According to DFT-r2SCAN, Co2Si2U (#139) has a lowest E_f (antisite pair) of 2.56 eV.
At the DFT-HSE06 level, wurtzstannite copper zinc silicon selenide shows a lowest E_f (antisite pair) of 0.19 eV.
At the DFT-r2SCAN level, Ca3MgPt8 (#160) shows a lowest E_f (antisite pair) of -0.07 eV.
At the DFT-r2SCAN level, GeMn2V (#225) shows a lowest E_f (antisite pair) of 0.43 eV.
According to DFT-r2SCAN, TlAgO2 (R-3m) (elements: metals) has a lowest E_f (antisite pair) of 1.56 eV.